Computed values

r2SCAN+U run on SrCoCmO4 (space group I4mm) finished: electron density of states mass = 2.2 m_e, effective density of conduction states at 300 K = 8.3e+19 per cm³, distance to the next conduction band of its spin = 0.56 eV, hole mass = 3.3 m_e, hole density of states mass = 5.2 m_e, effective density of valence states at 300 K = 3e+20 per cm³
r2SCAN+rVV10 run on Sr3SiO(010)/Si2CN4(100) finished: work of separation = 2.00 J/m², shortest distance across = 1.62 Å, interface dipole = -2.18 eV